Calculated properties

According to PBEsol, tetragonal NbPO5 (space group No. 129) (remark: doubtful) has a direction-averaged hole mass mh (harmonic mean) of 1.975 m_e.

At the GLLB-SC level, zinc-blende ZnS shows a direction-averaged hole mass mh (harmonic mean) of 0.409 m_e. When it is measured, the hole mass is 0.59 m_e (zincblende, 300 K).

According to GFN1-xTB (tight binding), cubic BP (-1.5% biaxial strain in the (111) plane) has a direction-averaged hole mass mh (harmonic mean) of 0.250 m_e, an E_strained − E_unstrained of 7.190 meV/atom and an average of the two in-plane principal stresses (tension taken as positive) of -6.614 GPa.

At the revPBE+D3(BJ) level, trigonal CaAlSiH (space group No. 156) (-1% biaxial strain in the (0001) plane) shows a direction-averaged hole mass mh (harmonic mean) of 0.264 m_e, an E_strained − E_unstrained of 2.049 meV/atom and an average of the two in-plane principal stresses (tension taken as positive) of -2.055 GPa.

At the GLLB-SC level, rhombohedral CdCO3 (space group No. 167) (on the lattice of ZnCO3) shows a direction-averaged hole mass mh (harmonic mean) of 1.480 m_e.

According to PBE, hexagonal Lu2InGaO6 (space group No. 187) has a direction-averaged hole mass mh (harmonic mean) of 1.193 m_e.

According to PBE+U, a 2D sheet of CrOBr (+1.5% biaxial strain in its plane) has a direction-averaged hole mass mh (harmonic mean) of 0.888 m_e, a maximum local spin moment of 3.031 Bohr magnetons, an E_strained − E_unstrained of 4.830 meV/atom and an average in-plane stress (tensile positive) of 2.326 N/m.

According to r²SCAN, rhombohedral HfSiC2 (space group No. 160) (-2.4% biaxial strain in the (0001) plane) (remark: doubtful) has a direction-averaged hole mass mh (harmonic mean) of 1.193 m_e.

At the AM05 level, monoclinic Sc3Ga2AlN6 (space group No. 8) (-0.8% biaxial strain in the (100) plane) shows a direction-averaged hole mass mh (harmonic mean) of 0.847 m_e.

At the GLLB-SC level, orthorhombic Zn4Se2STe (space group No. 25) (remark: doubtful) shows a direction-averaged hole mass mh (harmonic mean) of 0.466 m_e.

At the PBEsol+D3(BJ) level, trigonal In9Ga3Se6TeS5 (space group No. 157) (-3% biaxial strain in the (0001) plane, other dimensions held) shows a direction-averaged hole mass mh (harmonic mean) of 0.263 m_e.

According to r²SCAN, Al3P2As (space group I-4m2) has a direction-averaged hole mass mh (harmonic mean) of 0.332 m_e.